Calculated properties

## tetragonal intermetallic HfTi2Al4 (I4/mmm), (101) surface, 8.3-Å-thick slab
LDA results
work function: 4.5 eV

## rhombohedral calcium selenide Ca4Se3 (R-3m)
G0W0 from r2SCAN results
narrowing of the bands at the Fermi level by G0W0 from r2SCAN: -25 %
occupied bandwidth by G0W0 from r2SCAN: 2.22 eV
quasiparticle weight Z at the Fermi level by G0W0 from r2SCAN: 0.629

## hexagonal vanadium manganese gallium carbide V3MnGa2C2 (P-6m2)
PBEsol results
density of states within about 0.4 eV of the Fermi level: 0.654 states/eV per atom
spin polarisation near the Fermi level: 9.28 %
largest spin moment on one atom: 1.566 μB
energy relative to the P3m1 order: 0.417 meV/atom

## orthorhombic lithium cerium manganese sulfide Li2CeMnS4 (Imma)
r2SCAN results
net magnetic moment: 0.0 μB per atom